ZnO (zinc monoxide) / HSEsol / unit cell volume 46.27 Å³ / number of atoms in the cell 4
Ti3AsSe3 in P63/m / DFT-PBEsol / unit cell volume (14 atoms) 293.1 Å³
ZrV5O3 in P31m / PET-OMat-S (machine-learned potential) / unit cell volume (Z = 1) 125.3 Å³
rock-salt stannous selenide in Fm3̄m / DFT-PBEsol / unit cell volume 210.8 Å³ / number of formula units Z 4
As₂Ba₂OZn₂ in I4/mmm / DFT-PBEsol / unit cell volume (Z = 2) 317.0 Å³
Cl₇Nb₃O₂Ti in C2/c / r2SCAN+U / unit cell volume 2399 Å³ / number of atoms in the cell 104
BaCaO₁₂Pb₂Ti₄ in Amm2 / SevenNet-0 (machine-learned potential) / unit cell volume 556.7 Å³ / number of atoms in the cell 40
Pb3(AsO4)2 in Cm / DFT-PBE / unit cell volume 419.9 Å³ / number of formula units Z 2
barium lanthanum iron oxide (Ba₂LaFe₃O₈) in P4/mmm / DFT (r2SCAN) / unit cell volume (Z = 1) 187.6 Å³
intermetallic CrPt₆Pb in P4/mmm / revTPSS / unit cell volume 125.0 Å³ / number of atoms in the cell 8
Cu (copper) / DFT (LDA) / unit cell volume 43.87 Å³ / number of atoms in the cell 4
MoPdSi in F-43m / DFT (r2SCAN) / unit cell volume (Z = 4) 205.8 Å³
intermetallic OsGa₂ in Fddd / DFT-PBEsol / unit cell volume (Z = 8) 339.1 Å³
calcium zinc cadmium phosphide (Ca₂ZnCdP₂) in P2/m / hybrid DFT (HSE06) / unit cell volume 275.6 Å³ / number of formula units Z 2
magnesium vanadium boride (Mg₂V₅B₁₂) in R3̄m / DFT-PBEsol / unit cell volume (hexagonal axes, Z = 3) 490.2 Å³ / volume per atom 8.600 Å³
CaCu₃GeO₁₂Si₃ in R3̄ / r2SCAN+rVV10 / unit cell volume (hexagonal axes, 60 atoms) 513.2 Å³